rhombohedral Pd2RhMo in R3m
functional: r²SCAN
spectral extent of optical hyperbolicity: 0.00 eV
mean interband ε″ (800–2500 nm): 65

trigonal VTi3C2Sb2 in P3m1
functional: PET-OMAD-S (machine-learned potential)
Voigt–Reuss–Hill shear modulus: 80.65 GPa
Young's modulus E in the Hill approximation: 205.2 GPa
c11: 241.3 GPa
c12: 107.3 GPa
c13: 98.40 GPa
c33: 260.0 GPa

Cs5AgO2Te in P4/mmm
functional: r²SCAN+D4
low-frequency dielectric constant: 9.5

monoclinic KVO2(SeO4)·H2O in P21/c
functional: r²SCAN
calculated minimum direct energy gap: 3.20 eV

SnTa3S6 in P63/mcm, holes
functional: HSE06 + spin-orbit coupling
S at carrier concentration 1e+18 cm⁻³ and T = 900 K: 28 uV/K
S at carrier concentration 1e+19 cm⁻³ and T = 900 K: 28 uV/K
S at carrier concentration 1e+20 cm⁻³ and T = 900 K: 27 uV/K
S at carrier concentration 1e+21 cm⁻³ and T = 900 K: 21 uV/K

NbSi2(0001)/Ge(100), fit 3
functional: r²SCAN+rVV10
remark: this method failed a lab check: work of separation
W_sep: 1.91 J/m2

monoclinic AlCuP2S6 in P21
functional: HSE
calculated minimum direct energy gap: 3.45 eV

monoclinic PbCa2F8 in C2/m
functional: r²SCAN
E_hull: 30 meV/atom
atomization energy per atom: 4.53 eV/atom
ρ_calc: 4.62 g/cm3
spin-orbit-corrected formation energy per atom: -3.231 eV/atom